Calculated properties

With r2SCAN meta-GGA, we obtain for LiVI3 (P63/mmc) (remark: not the ground state) a formation energy from the elements of -0.94 eV per atom.
Calculations on SbBO3 (P-1) with r2SCAN+rVV10 yield a formation energy from the elements of -1.98 eV per atom.
Calculations on monoclinic Cl6 Mg1 Mn1 Na1 (C2/c) with r2SCAN+U yield a formation energy from the elements of -1.73 eV per atom.
With r2SCAN meta-GGA, we obtain for tetragonal Ho1 N5 Y4 (I4/mmm) a formation energy from the elements of -1.98 eV per atom.